First-principles data

Within hybrid DFT (HSE06), LuScV2O8 (I-4m2, No. 119) is found to have a frequency of the lowest Γ-point optical mode (negative values denote imaginary frequencies) of 109.0 cm⁻¹.

Within hybrid DFT (HSE06), LiInGeO4 (P4122, No. 91) is found to have a formation energy per atom of -1.79 eV/atom.

Within rVV10, foordite (SnNb2O6) is found to have a formation energy per atom of -2.60 eV/atom.

Within r²SCAN+rVV10, TaSe2 (P-1, No. 2) is found to have a formation energy per atom of -0.92 eV/atom.